Ti2RhC (R-3m, no. 166), C-site B (B_C), sublattice concentration 1/7
functional: PBEsol
density of states within about 0.4 eV of the Fermi level: 0.682 states/eV per atom

Sc6Bi2SbTe3 (C2/m, no. 12)
functional: r2SCAN
density of states within about 0.4 eV of the Fermi level: 0.575 states/eV per atom

IrAg2Zn5 (C2/m, no. 12), neutral Ag-site vacancy (V_Ag), calculated in a cell of 32 atoms
functional: HSEsol
density of states within about 0.4 eV of the Fermi level: 0.249 states/eV per atom

Hf5TiC6 (P-3m1, no. 164)
functional: TM
density of states within about 0.4 eV of the Fermi level: 0.148 states/eV per atom